{"formula": "Co15 Ir1 Pt56", "sg": "No. 12", "xc": "r2SCAN meta-GGA", "net spin moment [Bohr magnetons per atom]": 0.66}
{"formula": "Ta2O5-HfO2 glass (48.5 mol% HfO2, balance Ta2O5)", "xc": "r2SCAN+rVV10", "remark": "a learned potential made the glass", "isochoric specific heat capacity from harmonic phonons at 500 K [J g⁻¹ K⁻¹]": 0.337, "isochoric specific heat capacity from harmonic phonons at 600 K [J g⁻¹ K⁻¹]": 0.350}
{"formula": "In1 Rh1 Zn1 Zr1", "sg": "No. 216", "xc": "HSE06 hybrid DFT", "computed VBM–CBM gap [eV]": 0.00}
{"formula": "Lu1 O4 Ta1", "sg": "No. 14", "xc": "r2SCAN meta-GGA", "remark": "elastically unstable", "single-crystal elastic constant C44 [GPa]": 89.9, "single-crystal elastic constant C55 [GPa]": 74.6, "single-crystal elastic constant C66 [GPa]": -5.0, "single-crystal elastic constant C15 [GPa]": 33.1, "single-crystal elastic constant C25 [GPa]": 35.5, "single-crystal elastic constant C35 [GPa]": 9.1}
{"formula": "Mo1 Ru1 Ti2", "sg": "No. 123", "xc": "r2SCAN meta-GGA", "intraband plasma frequency [eV]": 6.84, "Fermi velocity vF (rms) [×10⁵ m/s]": 5.60, "bulk resistivity × electron mean free path [×10⁻¹⁶ Ω m²]": 6.27, "lowest plasma frequency ωp [eV]": 6.54, "maximum plasma frequency [eV]": 7.40, "electrical resistivity times electron mean free path (ρ·λ) for transport along the best axis [×10⁻¹⁶ Ω m²]": 5.55}
{"formula": "Zn2In2Bi", "sg": "P4/mbm", "xc": "r2SCAN meta-GGA", "real relative permittivity (n² − k²) at 633 nm": -35, "Im(ε) at 633 nm": 25}
{"formula": "amorphous Al57Mg33Si10 oxide", "xc": "r2SCAN+rVV10", "remark": "a learned potential made the glass", "high-frequency relative permittivity (ε∞)": 2.74, "static dielectric constant": 8.52}
{"formula": "Ir2CrGe", "sg": "I4/mmm", "xc": "r2SCAN with spin–orbit coupling", "local orbital moment on Cr for spin quantisation along the c axis [Bohr magnetons]": 0.042, "Cr orbital magnetic moment (spin quantization axis along a) [Bohr magnetons]": 0.080}